Simulation summary

Hf$_2$ZrC$_2$ (hafnium zirconium carbide) (C2/m) was studied in r2SCAN meta-GGA, where its highest vibration at Γ, without the longitudinal shift equals 632 cm⁻¹, its lowest optical vibration equals 130 cm⁻¹ and its root-mean-square frequency of the vibrations equals 379 cm⁻¹. Within DFT-LDA, ZnInGaTe$_4$ (zinc indium gallium telluride) (I-4) (remark: doubtful) is found to have an electron effective mass of 0.38 electron masses. Within r2SCAN+rVV10 with HSE06 band edges, Mg on In's site in In4As3P (P-43m) (in the growth that favours it most) is found to have a formation energy with Fermi level in mid gap of 0.66 eV. HfTiCr$_4$ intermetallic (Pmma) (2/2 superlattice) was studied in r2SCAN meta-GGA, where its density of states within about 0.4 eV of the Fermi level equals 0.625 states/eV per atom, its shear modulus (Hill average) equals 73.06 GPa, its Young's modulus (Hill average) equals 196.0 GPa, its Poisson's ratio (Hill average) equals 0.341, its longitudinal speed of sound in a polycrystal equals 5.929 km/s and its transverse speed of sound in a polycrystal equals 2.911 km/s. Cu$_2$HgO$_4$ (copper mercury oxide) (I4$_1$/a) (temperature: 600 K) was studied in r2SCAN meta-GGA, where its cubic forces at classical thermal displacements percent of harmonic equals 21, its four phonon percent of heat carrying phonons scattering equals 15 and its tunnelling percent of conductivity equals 18. Rh$_4$Pb$_5$ intermetallic (Fmmm) was studied in r2SCAN meta-GGA, where its states at the Fermi level per eV per atom of its element (Rh 4d) equals 0.42, its states at the Fermi level per eV per atom of its element (Pb 6s) equals 0.043 and its states at the Fermi level per eV per atom of its element (Pb 6p) equals 0.27. V$_2$Ba$_2$OSe$_2$F$_2$ (I4/mmm) was studied in r2SCAN meta-GGA, where its distance to the next valence band of its spin equals 0.16 eV. Sb on La's site in LaSb3O9 (Cmcm) (in the growth that favours it most) was studied in r2SCAN with HSE06 band edges (remark: further charges may be stable), where its formation energy with Fermi level at valence band top (charge +1) equals 0.81 eV and its formation energy with Fermi level at valence band top (charge 0) equals 0.81 eV. Within r2SCAN with HSE06 band edges, O vacancy in InGa7O12 (P-1) (site 2i at 0.06 0.27 0.04) (remark: further charges may be stable) is found to have a zero phonon line (hole capture at charge 0) of 2.27 eV, a relaxation energy (hole capture at charge 0) of 1.08 eV, a mean phonon energy (hole capture at charge 0) of 44 meV, a lower bound on the Huang Rhys factor (hole capture at charge 0) of 24.4, a classical barrier to nonradiative capture (hole capture at charge 0) of 0.33 eV and an emission peak if radiative (hole capture at charge 0) of 1.19 eV. The (001) face of SrAl$_4$ intermetallic (I4/mmm) (terminated by a half-occupied layer of Sr over Al) was studied in r2SCAN meta-GGA, where its surface energy equals 1.1 J/m². Within r2SCAN meta-GGA, gallium orthoborate (GaBO$_3$) (Pnma) is found to have a formation energy of -2.3 eV per atom. Holes in the valence band of InSiTe$_3$ (P-31m) was studied in PBEsol on HSE06 bands + spin-orbit coupling, where its drift mobility at 300 K (a) equals 290 cm²/(V s) and its drift mobility at 300 K (c) equals 120 cm²/(V s). Within r2SCAN+U+rVV10, K$_2$CuBr$_4$ (potassium copper bromide) (P4/mmm) is found to have an energy above hull of 21 meV/atom and a density of 3.34 g/cm³. Ca$_3$Co$_2$Ge$_7$ (calcium cobalt germanide) (Cmmm) was studied in r2SCAN meta-GGA, where its interband ε2 (0.5 eV) equals 89, its interband ε2 (0.75 eV) equals 41, its interband ε2 (1 eV) equals 38, its interband ε2 (1.25 eV) equals 31, its interband ε2 (1.5 eV) equals 21 and its interband ε2 (2 eV) equals 15. Within r2SCAN meta-GGA, BaZn2O3 (Immm) is found to have a mean Bader basin volume (Ba) of 21.7 Å³, a mean Bader basin volume (Zn) of 9.6 Å³ and a mean Bader basin volume (O) of 12.9 Å³. When CdSe (P63mc) is measured, the static permittivity is 9.73 (wurtzite). Within r2SCAN meta-GGA, wurtzite cadmium(II) selenide (P6$_3$mc) is found to have a mean static permittivity of 9.6, a mean polar phonon of 26 meV and a mean phonon of 15 meV. Within r2SCAN+U, Rb$_3$K$_3$PuI$_8$ (rubidium potassium plutonium iodide) (R-3m) is found to have a band centre from the valence band top (filled shells, Pu 5f) of -0.33 eV, an electrons per atom (filled shells, I 5p) of 5.6 and a band centre from the valence band top (filled shells, I 5p) of -4.08 eV. Within r2SCAN meta-GGA, RhPt$_{12}$Ga$_3$ intermetallic (P4/mmm) is found to have a states at Fermi level with spin-orbit coupling of 0.82 per eV per atom. Ti$_2$SiGe$_3$ (Cm) was studied in HISS+SOC, where its calculated band gap equals 0.0 eV. TiV7O12 (P1) was studied in r2SCAN+U, where its gap slope with pressure equals -4.6 meV/GPa, its calculated gap slope with log volume equals 1.01 eV, its log moment slope with log volume equals 0.29 and its hydrostatic bulk modulus equals 217 GPa. samarium cobalt oxide (SmCoO$_3$) (Pnma) was studied in r2SCAN+U, where its electrons per atom (filled shells, Sm 5d) equals 1.2, its band centre from the valence band top (filled shells, Sm 5d) equals -2.99 eV, its electrons per atom (filled shells, Co 3d) equals 7.1, its band centre from the valence band top (filled shells, Co 3d) equals -2.24 eV, its electrons per atom (filled shells, O 2p) equals 4.9 and its band centre from the valence band top (filled shells, O 2p) equals -2.56 eV. In<sub>2</sub>AlGaAs<sub>2</sub>Sb<sub>2</sub> (Pm) was studied in GGA-PBEsol, where its shear modulus (Hill average) equals 27.59 GPa, its Young's modulus (Hill average) equals 70.63 GPa, its Poisson's ratio (Hill average) equals 0.280, its Vickers hardness (empirical estimate) equals 4.166 GPa, its longitudinal speed of sound in a polycrystal equals 4.139 km/s and its transverse speed of sound in a polycrystal equals 2.288 km/s. melt-quenched amorphous Ge$_{34}$Sb$_{15}$Te$_{51}$ (at.%) was studied in r2SCAN+rVV10 (remark: a learned potential made the glass), where its harmonic heat capacity (500 K) equals 0.228 J/(g K) and its harmonic heat capacity (600 K) equals 0.229 J/(g K). SrAuSnPb intermetallic (Amm2) (1/1 superlattice) was studied in r2SCAN meta-GGA, where its density equals 8.677 g/cm³, its mean distance to the nearest neighbour equals 2.973 Å, its lattice constant a equals 4.794 Å, its lattice constant b equals 4.759 Å, its lattice constant c equals 20.48 Å and its mean distance from Sn to its 3 nearest neighbours equals 2.842 Å.